{"compound": "Ca3BCNCl2", "space_group": "Pnma", "system": "at 300 K", "method": "DFT-r2SCAN", "cubic forces at classical thermal displacements percent of harmonic": 17, "four phonon percent of heat carrying phonons scattering": 11, "tunnelling percent of conductivity": 11}
{"compound": "chalcopyrite CuBSe2", "system": "T = 600 K", "method": "DFT-r2SCAN", "cubic forces at classical thermal displacements percent of harmonic": 24, "four phonon percent of heat carrying phonons scattering": 13, "tunnelling percent of conductivity": 7}